When PdGeTe4 [Cmc21] is calculated with r2SCAN+rVV10, the bulk layer spacing d is 7.85 Å and the shortest interlayer contact is 3.42 Å.